First-principles data

compound & symmetry & method & result & experimental value \\
\hline
Cs2NdDySe2S2 & Pm & r²SCAN+rVV10 & shear modulus 25 GPa; Young's modulus 63 GPa & - \\
La-Co-Ni compound La₃Co₄Ni₂ & C2/m & r²SCAN & shear modulus 29.9 GPa; Young's modulus 80.3 GPa; Poisson ratio 0.34; density 7.23 g/cm³; hydrostatic bulk modulus 84.1 GPa; universal anisotropy index 0.24 & - \\
calcium praseodymium selenide CaPrSe₂ & P4/mmm & r²SCAN & shear modulus 39 GPa; Young's modulus 97 GPa & - \\
yttrium nickel silicide Y₂NiSi₃ & Fmmm & r²SCAN & shear modulus 80 GPa; Young's modulus 194 GPa & - \\
TiSi2 & P6422 & r²SCAN & shear modulus 129 GPa; Young's modulus 301 GPa & TiSi2 (Fddd): shear modulus 115 GPa, Young's modulus 258.9 GPa (293 K) \\
zirconium rhenium silicide ZrReSi & P-62m & r²SCAN & shear modulus 139 GPa; Young's modulus 345 GPa & - \\
vanadium oxide V₂O₅ & P4/nmm & r²SCAN & shear modulus 32 GPa; Young's modulus 81 GPa & - \\
zirconium cobalt silicide Zr₂Co₂Si & C2/c & r²SCAN & shear modulus 48.3 GPa; Young's modulus 132 GPa; Poisson ratio 0.37; density 7.17 g/cm³; hydrostatic bulk modulus 169 GPa; universal anisotropy index 0.84 & - \\
gadolinium titanium molybdenum oxide GdTiMoO₆ & P2₁/c & r²SCAN+U & shear modulus 85 GPa; Young's modulus 220 GPa & - \\
CuTi2O5 & C2/c & r²SCAN+U & shear modulus 68 GPa; Young's modulus 180 GPa & - \\
V4W & R-3m & r²SCAN & shear modulus 57.7 GPa; Young's modulus 157 GPa; Poisson ratio 0.36; density 9.32 g/cm³; hydrostatic bulk modulus 184 GPa; universal anisotropy index 0.53 & - \\
cobalt selenide CoSe & R3m & GGA-PBEsol & shear modulus 70 GPa; Young's modulus 178 GPa & - \\
lanthanum gallium silicide La₂GaSi₂ & C2/m & r²SCAN & shear modulus 47.7 GPa; Young's modulus 117 GPa; Poisson ratio 0.23; density 5.51 g/cm³; hydrostatic bulk modulus 70.9 GPa; universal anisotropy index 0.54 & - \\
Y₈CN₃S₃ & R-3m & r²SCAN & shear modulus 75.0 GPa; Young's modulus 184 GPa; Poisson ratio 0.23; density 5.07 g/cm³; hydrostatic bulk modulus 112 GPa; universal anisotropy index 0.09 & - \\
Mn-Au compound MnAu₅ & P-62m & r²SCAN & shear modulus 27.2 GPa; Young's modulus 76.6 GPa; Poisson ratio 0.41; density 16.7 g/cm³; hydrostatic bulk modulus 141 GPa; universal anisotropy index 0.27 & - \\
La₅B₂O₂N₄ & C2/m & r²SCAN & shear modulus 73.5 GPa; Young's modulus 187 GPa; Poisson ratio 0.27; density 6.75 g/cm³; hydrostatic bulk modulus 135 GPa; universal anisotropy index 0.11 & - \\
Cr₂(SO₄)₃ & R-3 & r²SCAN+U & shear modulus 45.4 GPa; Young's modulus 110 GPa; Poisson ratio 0.21; density 3.08 g/cm³; hydrostatic bulk modulus 63.6 GPa; universal anisotropy index 0.54 & density 3.01 g/cm³ (298 K) \\
V5PS3 & Cm & r²SCAN & shear modulus 86 GPa; Young's modulus 199 GPa & - \\
BaPdAsO6 & P312 & r²SCAN & shear modulus 36.4 GPa; Young's modulus 98.1 GPa; Poisson ratio 0.35; density 5.32 g/cm³; hydrostatic bulk modulus 102 GPa; universal anisotropy index 2.1 & - \\
Ti-Rh-Pt-Cu compound TiRhPtCu & Pmmm & r²SCAN & shear modulus 103 GPa; Young's modulus 267 GPa; Poisson ratio 0.30; density 12.3 g/cm³; hydrostatic bulk modulus 225 GPa; universal anisotropy index 0.47 & - \\
La-Ag-In compound LaAg₂In₂ & I4/mmm & r²SCAN & shear modulus 22.8 GPa; Young's modulus 61.7 GPa; Poisson ratio 0.35; density 7.94 g/cm³; hydrostatic bulk modulus 70.1 GPa; universal anisotropy index 0.65 & - \\
YNi3Si2 & Imma & r²SCAN & shear modulus 77 GPa; Young's modulus 199 GPa & - \\
calcium rhodium iridium germanide CaRhIrGe₂ & I-4m2 & r²SCAN & shear modulus 69.4 GPa; Young's modulus 175 GPa; Poisson ratio 0.26; density 8.91 g/cm³; hydrostatic bulk modulus 120 GPa; universal anisotropy index 0.21 & - \\
corundum-type V₂O₃ & - & r²SCAN & shear modulus 92 GPa; Young's modulus 239 GPa & shear modulus 80.18 GPa (α-Al2O3 type (trigonal), single crystal, 273 K, Hill average, ultrasonic pulse) \\